* tetragonal K2OsO2(OH)4 (I4/mmm, #139): r²SCAN+rVV10 depth of the polar well 0.0 meV per atom, barrier to reversing the polarisation 0.0 meV per atom
* rhombohedral Na3YF6 (R3, #146): r²SCAN, an upper bound depth of the polar well 8.0 meV per atom, barrier to reversing the polarisation 34.3 meV per atom
* tetragonal MoOF4 (I4, #79): r²SCAN+D4 depth of the polar well 84.2 meV per atom, barrier to reversing the polarisation 84.2 meV per atom
* ice VIII (H2O): rev-vdW-DF2 depth of the polar well 0.0 meV per atom, barrier to reversing the polarisation 0.0 meV per atom
* PbHgI4 (P1): r²SCAN+rVV10 depth of the polar well 2.9 meV per atom, barrier to reversing the polarisation 2.9 meV per atom
* MoOCl4 (I4): r²SCAN+D4 depth of the polar well 47.2 meV per atom, barrier to reversing the polarisation 47.2 meV per atom
* monoclinic Ge2P2S6 (Pc, #7): r²SCAN+rVV10, an upper bound depth of the polar well 11.4 meV per atom, barrier to reversing the polarisation 51.6 meV per atom
* CaCl2 (Pbcn): r²SCAN+rVV10, an upper bound depth of the polar well 0.0 meV per atom, barrier to reversing the polarisation 0.0 meV per atom